Simulation summary

Q: What does r2SCAN meta-GGA give for the samarium iridium boride SmIr₄B₄ (P4₂/n, tetragonal)?
A: The compression modulus is 249 GPa.